Simulation summary

| Formula | Symmetry | Functional | Mean atomic volume [A^3/atom] |
|---|---|---|---|
| Ge1 Li1 Na1 P2 | P2/m | DFT-r2SCAN | 19.7 |